First-principles data

## Ag3ZnIn (P21/m)
phonons alone in r2SCAN, at 300 K results
r2SCAN electron mean free path at 300 K: 15.4 nm